{"compound": "Rb₂LiAlAs₂", "space_group": "Pmmn, #59", "method": "HSE06+D3", "volume of the conventional unit cell (12 atoms) [Å³]": 328.0}